{"formula": "Mg2ZnO3", "sg": "#71", "case": "ion: Mn2+, site: Mg", "xc": "r2SCAN+U, scaled to measurement", "Mn²⁺ luminescence energy from r2SCAN+U [eV]": 1.73}